DFT results

1. cubic CrLaO3 (Pm-3m), (1 1 0) surface, top layer a half-occupied layer of O, then LaCrO, from the bulk band edges: DFT-HSE06 surface electron affinity 2.62 eV
2. tetragonal HgI2 (I41/amd), nanosheet, layer count 2: DFT (LDA) surface electron affinity 4.74 eV
3. monoclinic Se4SnY2 (C2/m), (2 0 -1) surface, top layer Se, then Y, from the bulk band edges: DFT-HSE06 surface electron affinity 3.60 eV
4. monoclinic ClCuIn2Se3 (Cm), (0 1 0) surface, d_slab = 10.2 Å: DFT-HSE06 surface electron affinity 4.28 eV
5. α-H2O4U, (0 0 1) surface, top layer OH, then O, from the bulk band edges: DFT-HSE06 surface electron affinity 4.27 eV
6. Na2CrO4 (Cmcm), (010) surface, ending in half a plane of O over Na, from the bulk band edges: DFT-r2SCAN surface electron affinity 4.25 eV
7. stannite-type Cu2FeSe4Sn, (1 0 1) surface, top layer Se, then Cu, from the bulk band edges: DFT-HSE06 surface electron affinity 5.10 eV
8. monoclinic ordered AgGaTe1.5S0.5 (C2), (1 1 0) surface, top layer Te, then Ga, Te and Ga, from the bulk band edges: r2SCAN+rVV10 surface electron affinity 4.33 eV
9. trigonal O6SbTeTl (P312), (11-20) surface, d_slab = 7.9 Å: DFT-PBEsol surface electron affinity 5.07 eV
10. orthorhombic Ba3CoO9Ru2 (Cmcm), (0 1 0) surface, top layer a half-occupied layer of Ba2Co2, then O, from the bulk band edges: r2SCAN+U surface electron affinity 2.79 eV
11. trigonal Ir2O6Sr (P-31m), (10-11) surface, top layer 2 O, then Ir, from the bulk band edges: DFT-r2SCAN surface electron affinity 5.05 eV
12. orthorhombic ClCsMn2O7V2 (Pma2), (1 0 0) surface, top layer a half-occupied layer of Mn2Cl, then O, from the bulk band edges: DFT-HSE06 surface electron affinity 2.86 eV
13. tetragonal CuF6MgZn (P42nm), (1 0 0) surface, top layer 3 F, then CuMgZn, from the bulk band edges: DFT-r2SCAN surface electron affinity 6.17 eV
14. Mo2Se6W, neutral Mo-on-Se antisite defect (Mo_Se) (next to 2 Mo and 1 W) in a sheet, 27-atom supercell: LAK (remark: doubtful) electron affinity 3.83 eV
15. Ag2CdGeTeSe3 (Cm), (111) surface, ending in Se over Ge, Se and Ag, from the bulk band edges: r2SCAN+rVV10 surface electron affinity 5.10 eV
16. CaMgO6Si2 diopside, (1 1 0) surface, top layer O, then Mg, from the bulk band edges: DFT-HSE06 surface electron affinity 1.54 eV